- C₁₃H₁₄CuN₄O₂S in P1̄: r²SCAN+rVV10 E_above_hull 237 meV/atom, cohesive energy per atom 4.83 eV atom⁻¹, density 1.74 g/cm³